{"compound": "Ni1 Pd1 Sc2", "space_group": "P4/mmm", "method": "PET-OMat-S (machine-learned potential)", "conventional cell volume [Å³]": 272.9, "number of formula units Z": 4}
{"compound": "Ga1 In1 O3", "space_group": "R3m", "method": "DFT (r2SCAN)", "conventional cell volume (hexagonal axes, 15 atoms) [Å³]": 172.7, "volume per atom [Å³]": 11.51}
{"compound": "C4 N4 Pt1 Zn1", "space_group": "P4₂/mcm", "method": "vdW-DF3-opt1", "conventional cell volume (Z = 2) [Å³]": 378.9}
{"compound": "face-centered cubic Pb", "method": "EAM (force field)", "conventional cell volume (4 atoms) [Å³]": 121.2}
{"compound": "Ge4Si", "space_group": "C2/m", "method": "DFT-PBE", "conventional cell volume [Å³]": 463.2, "number of atoms in the cell": 20, "volume per atom [Å³]": 23.16}
{"compound": "Al1 Ni2 Ti1", "space_group": "Fm3̄m", "method": "DFT (LDA)", "conventional cell volume (Z = 4) [Å³]": 191.8}
{"compound": "O6 Sn2 Sr1 Tl1", "space_group": "Fm3̄m", "method": "r2SCAN+rVV10", "conventional cell volume [Å³]": 531.2, "number of formula units Z": 4, "volume per atom [Å³]": 13.28}
{"compound": "Al3 As7 B2 In2", "space_group": "R3m", "method": "DFT (r2SCAN)", "conventional cell volume (hexagonal axes) [Å³]": 918.1, "number of atoms in the cell": 42}
{"compound": "Cd2Sn2STe3", "space_group": "P4/mmm", "method": "DFT-PBEsol", "conventional cell volume (8 atoms) [Å³]": 216.3}
{"compound": "Ag1 Co2 Nb1", "space_group": "Fm3̄m", "method": "rMS-RPBEl", "conventional cell volume [Å³]": 215.2, "number of atoms in the cell": 16, "volume per atom [Å³]": 13.45}
{"compound": "Ge1 Sc2 Te4", "space_group": "I4̄m2", "method": "PET-MAD-S 1.6 (machine-learned potential)", "conventional cell volume (14 atoms) [Å³]": 413.4}
{"compound": "PtGe", "space_group": "P3m1", "method": "DFT-PBEsol", "conventional cell volume [Å³]": 110.5, "number of formula units Z": 3, "volume per atom [Å³]": 18.41}
{"compound": "Ag1 Au4 Ni1", "space_group": "P4/mmm", "method": "hybrid DFT (HSE06)", "conventional cell volume [Å³]": 98.09, "number of formula units Z": 1, "volume per atom [Å³]": 16.35}
{"compound": "Be1 P2", "space_group": "C2/c", "method": "hybrid DFT (HSE06)", "conventional cell volume [Å³]": 752.2, "number of formula units Z": 16}
{"compound": "Hf1 N3 Nb1 Zr1", "space_group": "P3m1", "method": "SevenNet-0 (machine-learned potential)", "conventional cell volume [Å³]": 70.32, "number of atoms in the cell": 6}
{"compound": "Na2 O1", "space_group": "P4₂/mnm", "method": "BEEF-vdW", "conventional cell volume (Z = 2) [Å³]": 103.6}